Pnma NiSi(111) with a P-6m2 WC(10-10) overlayer by r²SCAN+rVV10 => work of interfacial separation 3.72 J/m^2, shortest nearest-neighbour distance across the interface 1.85 angstrom, work function difference (film minus the substrate) 0.914 eV
TaVN (tantalum vanadium nitride) in P-3m1, on the lattice of TaNbN by DFT (PBEsol) => N(E) within ~0.2 eV of EF 0.557 states/eV per atom, direction-averaged Drude plasma frequency 4.327 eV, ωp (basal plane) 4.330 eV, intraband plasma energy for polarisation parallel to the c axis 4.320 eV, bulk resistivity × MFP, directional mean 12.27 10⁻¹⁶ Ω m², ρ0λ within the basal plane 11.66 10⁻¹⁶ Ω m²
AuInS2 in R-3m, at 600 K by DFT (r2SCAN) => κL along a 3.2 W/(m·K), lattice thermal conductivity along [010] 3.2 W/(m·K), lattice thermal conductivity κl in the c direction 7.3 W/(m·K)
GdCd2 in P6/mmm by DFT (r2SCAN) => stiffness coefficient c11 127 GPa, stiffness coefficient c12 37.7 GPa, stiffness coefficient c13 38.6 GPa, stiffness coefficient c33 64.7 GPa, stiffness coefficient c44 25.1 GPa
GdOsRhSi2 (gadolinium osmium rhodium silicide) in I-4m2 by DFT (r2SCAN) => average QTAIM atomic volume of Gd 16.4 Å³, average QTAIM atomic volume of Os 22.2 Å³, average QTAIM atomic volume of Rh 18.6 Å³, average QTAIM atomic volume of Si 13.1 Å³
Ca3Cu3(AsO4)4 in P21/c by hybrid DFT (HSE06) => calculated min. direct gap 4.09 eV
intermetallic Ta2Nb2In in C2/m by DFT (r2SCAN) => colour parameter L* 80, a* (CIELAB colour) 0.00, CIELAB b* 3, chroma (C*ab) 3
rutile SnO2 in P42/mnm, -0.75% biaxial strain in the (100) plane by hybrid DFT (HSE06) => wavenumber of the lowest-lying optical phonon at the Brillouin zone centre (negative if imaginary) 125.7 cm⁻¹
LiCuIn2Se4 (lithium copper indium selenide) in I-4 by r²SCAN+rVV10 shifted to the HSE06 gap => calculated E_onset − Eg 0.02 eV, direct absorption edge (α = 10 μm⁻¹) 2.63 eV, α at 589 nm (direct transitions only) 5.9 per μm, ideal solar cell efficiency for a 0.5 μm thick absorber with direct absorption only 30.0 %
intermetallic Co3Ni4Cu in P4/mmm, (103) slab by DFT (r2SCAN) => surface energy per unit area 2.29 J/m^2
Ca2AgGe2 (calcium silver germanide) in P4/mbm by DFT (r2SCAN) => average interband ε₂ between 800 and 2500 nm 20
Y2Hf2O5S2 in I4/mmm by DFT (r2SCAN) => axial strain εa (%) at a volume strain of 1% 0.34, Δc/c (%) per 1% ΔV/V 0.33